DFT-r2SCAN run on a-Co55Fe31B14 (remark: a learned potential made the glass) finished: density ρ = 8.11 g/cm^3
DFT-PBEsol run on CoPt3 [Pm-3m] finished: density ρ = 19.07 g/cm^3, average distance from each atom to its closest neighbor = 2.707 Å, a = 3.828 Å, mean interatomic distance between cobalt and its 12 nearest neighbouring atoms = 2.707 Å; vs measured: a = 3.831 Å (ordered Cu3Au type)
r2SCAN+rVV10 run on melt-quenched amorphous As39Se48Te13 (remark: a learned potential made the glass) finished: density ρ = 4.66 g/cm^3
DFT-r2SCAN run on P10Si7Sr [P1] finished: density ρ = 2.69 g/cm^3, formation energy ΔE_cp relative to the most competing phases = -5 meV per atom, cohesive energy = 4.14 eV per atom
DFT-r2SCAN run on K4P2O7 [P63/mmc] finished: density ρ = 2.43 g/cm^3; vs measured: K4P2O7 (phase not stated): density 2.33 g/cm³
DFT-r2SCAN run on CdMg2Se5Zn2 [Imm2] finished: density ρ = 4.51 g/cm^3, formation energy ΔE_cp relative to the most competing phases = 14 meV per atom, cohesive energy = 3.08 eV per atom
DFT-r2SCAN run on AuInNb8 [P4mm] finished: density ρ = 9.58 g/cm^3, formation energy ΔE_cp relative to the most competing phases = 32 meV per atom, cohesive energy = 5.79 eV per atom, DOS at E_F = 0.77 per eV per atom
r2SCAN+rVV10 run on Ni2PTe2 [P6_3/mmc] finished: density ρ = 6.85 g/cm^3
DFT-r2SCAN run on Sr2PdPt3Sb4 [P-4m2] finished: density ρ = 9.61 g/cm^3
DFT-PBEsol run on MnGe [P213], -1.5% uniaxial strain along [001] finished: density ρ = 8.333 g/cm^3, average distance from each atom to its closest neighbor = 2.379 Å, shortest Ge nearest-neighbour distance = 2.379 Å, longest Ge bond length in the first coordination shell = 2.903 Å, strain averaged over the two transverse directions = 0.337 %
DFT-r2SCAN run on MgTeO4 [P2/c] finished: density ρ = 5.46 g/cm^3, formation energy ΔE_cp relative to the most competing phases = -54 meV per atom, cohesive energy = 4.34 eV per atom
DFT-r2SCAN run on Be2CuGaS4 [I-42m] finished: density ρ = 3.53 g/cm^3, formation energy ΔE_cp relative to the most competing phases = 27 meV per atom, cohesive energy = 4.21 eV per atom
r2SCAN+U run on YMnInO5 [Pnma] finished: density ρ = 5.92 g/cm^3, formation energy ΔE_cp relative to the most competing phases = 75 meV per atom
DFT-HSE06 run on H2LiO3PS [Cm] finished: density ρ = 2.015 g/cm^3, average distance from each atom to its closest neighbor = 1.385 Å, unit-cell parameter c = 5.574 Å, β (conventional cell) = 116.3 deg, mean distance d_avg of the 5 nearest atoms from the Li site = 2.353 Å
DFT-r2SCAN run on Rh36Sn23Y [R3] finished: density ρ = 10.08 g/cm^3, cohesive energy = 4.94 eV per atom, DOS at E_F = 0.308 per eV per atom
DFT-HSE06 run on AcBiCd2O6 [R3], R3 ordering, 50% unlike pairs finished: density ρ = 8.624 g/cm^3, average distance from each atom to its closest neighbor = 2.166 Å, a = 5.905 Å, unit-cell parameter c = 28.95 Å